Simulation summary

GGA-PBEsol run on orthorhombic SrPdCd₂ in Cmcm, No. 63 finished: cell volume = 371.4 Å³, number of atoms in the cell = 16, volume per atom = 23.21 Å³
r²SCAN+D4 run on In4NPSbAs in I-4 finished: cell volume = 399.6 Å³, number of formula units Z = 2, volume per atom = 24.97 Å³
HSE run on ZrTi4VN6 in R3 finished: cell volume (hexagonal axes, 36 atoms) = 345.6 Å³
GGA-PBEsol run on Co8NiIr in P3m1 finished: cell volume (Z = 1) = 109.2 Å³, volume per atom = 10.92 Å³